{"compound": "LiMo3N2S4", "space_group": "Cm", "method": "r²SCAN+rVV10", "magnetic moment [μB/formula unit]": 0.00}
{"compound": "Rb3As4OCl6F7", "space_group": "P1", "method": "HSE06 hybrid DFT", "magnetic moment [μB/formula unit]": 0.00}
{"compound": "SrPdAs", "space_group": "P6_3/mmc", "method": "r2SCAN meta-GGA", "magnetic moment [μB/formula unit]": 0.00}
{"compound": "SiN2O7", "space_group": "P-1", "method": "r²SCAN+rVV10", "remark": "the magnetic order is undecided", "magnetic moment [μB/formula unit]": 0.5}